Simulation summary

crystal & space group & functional & real permittivity ε′ at 633 nm & Im(ε) at 633 nm \\
\hline
Sc-Ru-Au compound Sc$_5$Ru$_4$Au & P4/mmm & r2SCAN & 3.0 & 11 \\
Fe-Ni compound FeNi$_3$ & R$\bar{3}$m & r2SCAN & -9.5 & 23 \\
ScPSe & Pnma & r2SCAN & 17 & 11 \\
Ca-Sc-Pd compound CaSc$_3$Pd$_8$ & R3m & r2SCAN & -3.9 & 23 \\
La3IrIn & P21/m & r2SCAN & -1.3 & 21 \\
magnesium copper silicide (Mg$_2$Cu$_2$Si) & C2/c & r2SCAN & -4.8 & 24 \\
La4IrPtI2 & P2/m & r²SCAN+rVV10 & 0.55 & 8.3 \\
C$_3$N & Cmmm & r²SCAN+rVV10 & 3.3 & 3.0 \\